First-principles data

In3Rh4Sb3Te6 in R3, no. 146
functional: r2SCAN+rVV10
net magnetic moment: 0.00 μB per formula unit

manganese iron selenide Mn4Fe3Se8 in P-3m1, no. 164
functional: r2SCAN
magnetic moment: 6.0 μB per formula unit

Zn2P2S6 in C2/m, no. 12
functional: HSE06+D3
net magnetic moment: 0.00 μB per formula unit

Sr4Gd2Pt6O13 in Fmmm
functional: PBE+U
remark: another spin order may be lower
magnetic moment per formula unit: 14.03 μB